With DFT-r2SCAN, we obtain for monoclinic Pt6 Rh1 Ru2 [C2/m] a states at the Fermi level of 1.33 per eV per atom.
Calculations on cubic Ba4 Bi3 O12 Zn1 [Im-3m] with DFT-r2SCAN yield a states at the Fermi level of 0.068 per eV per atom.
With DFT-r2SCAN, we obtain for ScZrCo [Cmc21] a states at the Fermi level of 0.94 per eV per atom.
Calculations on SrCa4Zn2 [P21/m] with DFT-r2SCAN yield a states at the Fermi level of 0.76 per eV per atom.